crystal, symmetry, case, theory, remark, result, measured
TaGe2, P6222, "[0001], [1-100] shear strain component = +0.75%", HSE, -, lowest optical phonon at the zone centre (negative if imaginary) 68.30 cm⁻¹, -
ordered Ge0.5Sn0.5S0.25Se0.75, Pmm2, -, GGA-PBEsol, -, lowest optical phonon at the zone centre (negative if imaginary) -64.43 cm⁻¹, -
MgYAu2Cd2, P-3m1, +1.5% isotropic strain within the (0001) plane, r²SCAN, -, lowest optical phonon at the zone centre (negative if imaginary) 48.27 cm⁻¹, -
ordered Mg0.25Zn0.75S, P-4m2, -, GGA-PBEsol, -, lowest optical phonon at the zone centre (negative if imaginary) 64.83 cm⁻¹; mean lattice thermal conductivity at 300 K 16.68 W/(m K); lattice thermal conductivity across the c axis at 300 K 18.26 W/(m K); lattice thermal conductivity along the c axis at 300 K 13.54 W/(m K); mean lattice thermal conductivity at 300 K with a single isotope of each element 17.45 W/(m K), -
Sr2Pd3Ge, R-3m, -, SevenNet-l3i5 (machine-learned potential), -, lowest optical phonon at the zone centre (negative if imaginary) 58.94 cm⁻¹, -
Cd4Hg2STe5, P3m1, +2% isotropic strain within the (0001) plane, Stillinger-Weber (force field), -, lowest optical phonon at the zone centre (negative if imaginary) 23.18 cm⁻¹, -
Ag2SI4, I4/m, -, r2SCAN+D3(BJ)-ATM, -, lowest optical phonon at the zone centre (negative if imaginary) 32.55 cm⁻¹; mean electronic relative permittivity 7.112; long-wavelength refractive index (mean over directions) 2.667, -
CoInO4, P21/c, -, GGA-PBEsol, -, lowest optical phonon at the zone centre (negative if imaginary) 93.36 cm⁻¹, -
Hg2GeSiAs4, I-42m, -, DFT-LDA, -, lowest optical phonon at the zone centre (negative if imaginary) 20.21 cm⁻¹, -
Ca6MgCd3Al2, I4mm, -, GGA-PBEsol, -, lowest optical phonon at the zone centre (negative if imaginary) 40.62 cm⁻¹, -
Ag2Ga2SeSTe2, C2, +0.5% biaxial strain in the (001) plane, HSE, -, lowest optical phonon at the zone centre (negative if imaginary) 29.68 cm⁻¹, -
Sr2CdBi2, Cmc21, using the Sr2CdSb2 cell parameters, r²SCAN, -, lowest optical phonon at the zone centre (negative if imaginary) 42.15 cm⁻¹, -
NbCu2, P6/mmm, -, HSE, -, lowest optical phonon at the zone centre (negative if imaginary) 105.9 cm⁻¹, -
Pb2Ga2O5, Immm, -, SevenNet-l3i5 (machine-learned potential), -, lowest optical phonon at the zone centre (negative if imaginary) -83.46 cm⁻¹, -
Ag2MgGeSe2Te2, P1, -, PET-MAD-S 1.6 (machine-learned potential), -, lowest optical phonon at the zone centre (negative if imaginary) 17.09 cm⁻¹, -
PbGe8Si3, P3m1, at 4 GPa, PET-OMAD-S (machine-learned potential), -, lowest optical phonon at the zone centre (negative if imaginary) 23.97 cm⁻¹, -
Ba2VO4, I4/mmm, +1% isotropic strain within the (100) plane, GGA-PBEsol, -, lowest optical phonon at the zone centre (negative if imaginary) 98.28 cm⁻¹, -
AgAlSe2, P3m1, +0.5% uniaxial strain along [1-100], GGA-PBEsol, -, lowest optical phonon at the zone centre (negative if imaginary) 52.15 cm⁻¹, -
Mn2CdHgS3Se, Pm, -, r²SCAN, not the ground state, lowest optical phonon at the zone centre (negative if imaginary) 26.05 cm⁻¹, -
InGa4As5, I-4m2, -, GFN1-xTB (tight binding), -, lowest optical phonon at the zone centre (negative if imaginary) 29.40 cm⁻¹, -
CdBi2Te2Se2, C2, -, r²SCAN, -, lowest optical phonon at the zone centre (negative if imaginary) 34.90 cm⁻¹, -
In2O3, R-3, "[11-20], [1-100] shear strain component = +2.25%", r²SCAN, -, lowest optical phonon at the zone centre (negative if imaginary) 111.5 cm⁻¹; mean electronic relative permittivity 4.254; long-wavelength refractive index (mean over directions) 2.062, "unstrained In2O3 (Ia-3): electronic permittivity = 4.08 (single crystal), refractive index = 1.95 (at 1250 nm)"
NbCoMo4, Cmm2, +1.6% isotropic strain within the (001) plane, GGA-PBEsol, -, lowest optical phonon at the zone centre (negative if imaginary) -58.26 cm⁻¹, -
Sc3InN4, I4/mmm, at 3 GPa, PET-OMat-S (machine-learned potential), -, lowest optical phonon at the zone centre (negative if imaginary) 173.8 cm⁻¹; mean lattice thermal conductivity at 300 K 15.78 W/(m K); lattice thermal conductivity across the c axis at 300 K 16.59 W/(m K); lattice thermal conductivity along the c axis at 300 K 14.17 W/(m K); mean lattice thermal conductivity at 300 K with a single isotope of each element 15.79 W/(m K), -
SnB2O3F2, P31m, -, r2SCAN+rVV10, -, lowest optical phonon at the zone centre (negative if imaginary) 127.0 cm⁻¹, -
SrTiIrIn, F-43m, -, PET-OMat-S (machine-learned potential), -, lowest optical phonon at the zone centre (negative if imaginary) 95.00 cm⁻¹, -
NbPd2Al, P4/mmm, external pressure of 2 GPa, GGA-PBEsol, -, lowest optical phonon at the zone centre (negative if imaginary) 119.1 cm⁻¹, -
KGeO6I, P312, "ε_[1-100] = +2.4%, uniaxial", r²SCAN, -, lowest optical phonon at the zone centre (negative if imaginary) 106.0 cm⁻¹; mean electronic relative permittivity 2.920; long-wavelength refractive index (mean over directions) 1.709, -
HfFe5, Cmmm, -, GGA-PBEsol, -, lowest optical phonon at the zone centre (negative if imaginary) 122.5 cm⁻¹, -
TiAu2, I4/mmm, -, PET-OMat-S (machine-learned potential), -, lowest optical phonon at the zone centre (negative if imaginary) 109.2 cm⁻¹, -
Ge4Si3C, Pm, -3.6% isotropic strain within the (100) plane, PET-OMat-S (machine-learned potential), -, lowest optical phonon at the zone centre (negative if imaginary) 23.16 cm⁻¹, -
MnCo2Ni8, C2/m, -, MACE-MPA-0 (machine-learned potential), -, lowest optical phonon at the zone centre (negative if imaginary) 140.6 cm⁻¹, -